Simulation summary

- YLaCl6 in P-6: PET-OMat-S+D3(BJ) (machine-learned potential) volume of the unit cell (8 atoms) 197.1 Å³, volume per atom 24.63 Å³
- MgCdS2 in R3m: PBEsol+D3(BJ) unit cell volume (hexagonal axes, 12 atoms) 279.5 Å³
- Ag4SeF2 in I4/mmm: vdW-DF-cx conventional cell volume 282.4 Å³, number of atoms in the cell 14
- K2NaIrH6 in Fm-3m: DFT-LDA volume of the unit cell (40 atoms) 486.6 Å³
- Sr2ScAlO5 in Ima2: DFT (r2SCAN) unit cell volume (36 atoms) 494.6 Å³
- CaMgF4 in I41/a: DFT (r2SCAN) cell volume (24 atoms) 296.6 Å³
- Zr2GaC in R-3m: DFT (r2SCAN) unit cell volume (hexagonal axes) 202.3 Å³, number of atoms in the cell 12, volume per atom 16.86 Å³
- C4H5N3O2 in P1: r²SCAN+D3(BJ) volume of the conventional unit cell 130.0 Å³, number of atoms in the cell 14, volume per atom 9.284 Å³
- Al2PAs in P3m1: DFT-LDA unit cell volume 253.7 Å³, number of formula units Z 3, volume per atom 21.14 Å³
- Cs2Li2Ba2MgF10 in I4/mmm: r²SCAN+rVV10 cell volume 518.8 Å³, number of formula units Z 2, volume per atom 15.26 Å³
- Ag2RuTaO6 in P21/c: DFT (r2SCAN) conventional cell volume 232.0 Å³, number of formula units Z 2
- ZrCuGeAs in P4/nmm: DFT (r2SCAN) volume of the unit cell (Z = 2) 133.4 Å³, volume per atom 16.67 Å³
- MoNi2Si2 in I4/mmm: WC volume of the unit cell (Z = 2) 123.9 Å³
- Ba3Au3Zn2 in Cmcm: DFT (r2SCAN) volume of the conventional unit cell 947.5 Å³, number of formula units Z 4
- Ba2IrCu in R3m: SevenNet-0 (machine-learned potential) cell volume (hexagonal axes) 436.2 Å³, number of formula units Z 3, volume per atom 36.35 Å³
- HgBr2 in Cmc21: r²SCAN+rVV10 volume of the conventional unit cell (12 atoms) 378.1 Å³